We ran HSEsol on the (110) surface of Y3Au2Zn in P4/mmm (7.5 Å film) (remark: doubtful: it includes the strain energy of another functional's geometry) and found that its surface energy is 1.21 J/m^2.